First-principles data

r2SCAN+U run on Cs2U(BO3)2 (space group R-3m) finished: energy above the convex hull = 17 meV atom⁻¹, theoretical density = 5.54 g/cm³
r2SCAN+U run on CsVF4(010) surface (space group P2/c, monoclinic), top layer Cs, then Cs and 4 F, from the bulk band edges finished: surface IP = 3.6 eV
HSE run on zinc-blende ZnS (space group F-43m), Eu on Zn's site finished: zero-phonon energy for electron capture at a centre of charge +1 = 2.43 eV, dFC (electron capture, initial charge state +1) = 0.36 eV, mean phonon energy ħω for electron capture at q = +1 = 36 meV, lower limit on the Huang–Rhys factor for electron capture by a center of charge +1 = 9.9, classical electron capture barrier ΔEb (initial charge +1) = 2.97 eV, PL peak position for radiative electron capture by the +1 charge state = 2.07 eV
r²SCAN run on La6ZnGa (space group I4/mmm) finished: ρλ figure of merit along the worst transport axis = 74.9 ×10⁻¹⁶ Ω m²
r2SCAN with HSE06 band edges run on Sr2TaN3 (space group C2/c, monoclinic), vanadium at the tantalum position (remark: further charges may be stable) finished: emission FWHM at 300 K for hole capture in charge state -1 = 0.52 eV
r²SCAN run on HfZr2Fe9 (space group R-3m) finished: Fermi-level DOS including spin-orbit effects = 0.41 per eV per atom, spin-orbit-corrected cohesive energy E_coh = 5.02 eV per atom
rVV10 run on Ca2PbI6 (space group P-31m, trigonal), free-standing 2D crystal, 1L finished: cleaving energy = 0.2 J/m²
r²SCAN run on Sr2MgPt (space group Cmcm, orthorhombic) finished: heat of formation = -0.5 eV per atom
r2SCAN with HSE06 band edges run on Y4Ga2O9 (space group P2_1/c, monoclinic), N_O defect, Wyckoff position 4e (0.32, 0.73, 0.39), at the chemical potential limit most favorable to the defect finished: formation energy (EF = Eg/2) = 2.32 eV
LDA run on SiS2 (space group I-42d, tetragonal), under an applied pressure of 6 GPa finished: harmonic mean of the directional hole effective masses = 0.933 m0
r2SCAN with HSE06 band edges run on Ta2Pd3Se8 (space group Pbam, orthorhombic), H_i defect, defect formation energy minimized over growth conditions (remark: further charges may be stable) finished: defect formation energy at the valence band maximum (q = +1) = 0.60 eV
r²SCAN run on TiNiB (space group Cmcm, orthorhombic) finished: real permittivity ε′ at 633 nm = 7.1, imaginary relative permittivity (2nk) at 633 nm = 24